First-principles data

Ga2S3 [I-42d] by DFT-r2SCAN → magnetic moment per formula unit 0.00 μB
barium magnesium silicide (Ba3MgSi8) [R32] by DFT-r2SCAN → magnetic moment per formula unit 0.00 μB
strontium copper silicide (SrCuSi) [P-6m2] by DFT-r2SCAN → magnetic moment per formula unit 0.00 μB
KPd2 [P63/mmc] by DFT-r2SCAN → magnetic moment per formula unit 0.00 μB
BaZn2PF3 [P4mm] by DFT-r2SCAN → magnetic moment per formula unit 0.00 μB
potassium barium telluride (K2Ba2Te3) [I2_13] by r2SCAN+rVV10 → magnetic moment per formula unit 0.00 μB
silicon monoselenide [Pnma] by r2SCAN+rVV10 → magnetic moment per formula unit 0.00 μB
lanthanum uranium oxide (LaUO4) [R-3m] by DFT-r2SCAN → magnetic moment per formula unit 0.00 μB
scandium magnesium oxide (Sc2MgO) [P6_3/mmc] by r2SCAN+rVV10 → magnetic moment per formula unit 0.00 μB
Co3Cu intermetallic [P-6m2] by DFT (LDA) (remark: another spin order may be lower) → magnetic moment per formula unit 4.42 μB
Li1 Mn3 S4 Se2 [P-3m1] by r2SCAN+rVV10 → magnetic moment per formula unit 10.02 μB
Cu1 In1 S1 Se1 [Cc] by DFT-r2SCAN → magnetic moment per formula unit 0.00 μB